Computed values

Compound	Symmetry	System	Theory	Remark	Lowest stable charge state q_min [e]
2H-AlN	-	N-N pair (N_i–N_i)	HSE06	the host may rearrange around N_i–N_i(-4); N_i–N_i(-4) may not be converged; shallow levels aren't counted	-4
beta-Si3N4	P6_3/m	C-Hf pair (C_Si–Hf_Si)	HSE06	some electrons of C_Si–Hf_Si(-4) may be the host's own; C_Si–Hf_Si(-4) may not be converged; shallow levels aren't counted	-4